Simulation summary

r2SCAN + spin-orbit coupling run on YMnRh2 (Fm-3m) finished: orbital moments (spins along a, Mn) = 0.008 μB, orbital moments (spins along a, Rh) = 0.021 μB
r2SCAN + spin-orbit coupling run on Ni5Pt2Cu (I4/mmm) finished: orbital moments (spins along c, Cu) = 0.005 μB, orbital moments (spins along [110], Cu) = 0.005 μB
r2SCAN + spin-orbit coupling run on Ca2CoIr3 (R-3m) finished: orbital moments (spins along c, Co) = 0.129 μB, orbital moments (spins along a, Co) = 0.084 μB, orbital moments (spins along a, Ir) = 0.034 μB
r2SCAN + spin-orbit coupling run on NaCrVSe4 (Pm) finished: orbital moments (spins along b, V) = -0.026 μB